Simulation summary

Within r2SCAN meta-GGA, LaAgAl6 (P4/mmm, No. 123) is found to have a ρ_ph(300 K) in the ab plane of 22.34 μΩ cm, a phonon-induced electrical resistivity in the c direction at 300 K of 41.17 μΩ cm, an electron-phonon interaction constant lambda of 0.328 and a conduction-electron mean free path at 300 K of 9.836 nm.

Within r2SCAN meta-GGA, ScPt2Ga4 (R-3m, No. 166) is found to have a ρ_ph(300 K) in the ab plane of 14.97 μΩ cm, a phonon-induced electrical resistivity in the c direction at 300 K of 21.17 μΩ cm, an electron-phonon interaction constant lambda of 0.276 and a conduction-electron mean free path at 300 K of 12.74 nm.